* monoclinic ordered Ga0.4Al0.6N (No. 12): DFT-PBEsol volume per atom 8.8 Å^3/atom
* huntite-type neodymium gallium borate, Co incorporated on the Ga sublattice: r2SCAN with HSE06 band edges zero-phonon line energy E_ZPL for capture of an electron by the defect with charge +1 5.45 eV, lattice relaxation energy for electron capture by the +1 charge state 0.81 eV, average phonon energy ⟨ħω⟩ for electron trapping at a defect of charge +1 106 meV, lower bound to the Huang-Rhys S factor for electron capture at a centre in charge state +1 7.6, classical barrier for nonradiative electron capture in the +1 charge state 6.66 eV, emission maximum assuming radiative electron capture by a center of charge +1 4.64 eV
* tetragonal ordered LaMg0.5Zn1.5Pt2 (No. 115): DFT-r2SCAN lanthanum 5d density of states at the Fermi energy per eV per lanthanum atom 0.74, lanthanum 4f density of states at the Fermi energy per eV per lanthanum atom 0.094, platinum 5d density of states at the Fermi energy per eV per platinum atom 0.16, zinc 3d density of states at the Fermi energy per eV per zinc atom 0.009
* Ag2FeGaO4 (P-3m1), at 600 K: r2SCAN+U frequency below which phonons contribute 50% of κL 89 cm⁻¹, frequency below which phonons contribute 90% of κL 243 cm⁻¹